Computed values

* Eu2BiNbO6 in #12: r2SCAN meta-GGA main component Vzz of the EFG tensor at Eu -12.8 ×10²¹ V/m², Eu quadrupolar asymmetry parameter ηQ 0.78, Eu NQCC (absolute value) 279 MHz, highest nuclear quadrupole resonance frequency of europium 76.7 MHz, main component Vzz of the EFG tensor at Bi -4.03 ×10²¹ V/m², Bi quadrupolar asymmetry parameter ηQ 0.51